{"formula": "Ag₄Zn₃Al", "sg": "No. 123", "xc": "r²SCAN", "volume [Å³/atom]": 16}